Computed values

Q: What does DFT-LDA give for Zr48CrSi15 (P1)?
A: The total magnetic moment is 0.00 μB per formula unit.

Q: What does DFT (r2SCAN) give for TbTh31 (No. 221) (remark: 4f moments left out)?
A: The total magnetic moment is 0.00 μB per formula unit.

Task: estimate the GAM result for Mn8Ta3Zn (No. 156) (remark: other calculations of this phase find no net moment).
Answer: total magnetic moment 6.32 μB/formula unit

Q: What does r2SCAN+U give for VB2O4 (P21)?
A: The magnetic moment is 0.00 μB/formula unit.

Task: estimate the DFT (r2SCAN) result for As4O13Te (No. 74).
Answer: magnetic moment per formula unit 0.00 μB

Task: estimate the DFT (r2SCAN) result for silica (No. 12).
Answer: net magnetic moment 0.00 μB/formula unit

Q: What does SCAN give for NaCrSe2 (R-3m)?
A: The total spin moment per formula unit is 3.0 μB.

Task: estimate the r2SCAN+rVV10 result for zinc-blende CdS (F-43m).
Answer: net moment m per formula unit 0.00 μB

Q: What does DFT (r2SCAN) give for Co8NaS8 (No. 225)?
A: The net magnetic moment is 0.99 μB/formula unit.

Task: estimate the DFT (r2SCAN) result for ZnVO3 (I4mm).
Answer: total spin moment per formula unit 0.00 μB

Task: estimate the DFT (r2SCAN) result for AlLaSc2 (No. 123).
Answer: total magnetic moment 0.00 μB per formula unit

Q: What does PBEsol+SOC give for inverse Heusler Mn2RuSn (No. 216) (remark: other calculations of this phase find no net moment)?
A: The total spin moment is 7.19 μB per formula unit.

Q: What does DFT (PBEsol) give for GeSbZr (No. 129)?
A: The total magnetic moment per formula unit is 0.00 μB.

Task: estimate the r2SCAN+rVV10 result for CrB-type ScSi (Cmcm).
Answer: net magnetic moment 0.00 μB/formula unit

Task: estimate the DFT (r2SCAN) result for Ti4Mn3Rh (Pmmm).
Answer: net moment per formula unit 1.50 μB

Q: What does hybrid DFT (HSE06) give for InLu3O6 (No. 14)?
A: The total spin moment per formula unit is 0.00 μB.